First-principles data

formula & symmetry & method & conventional cell volume (10 atoms) [Å³] & volume per atom [Å³] \\
\hline
PdNiO3 & Imm2 & r2SCAN+U & 109.7 & 10.97 \\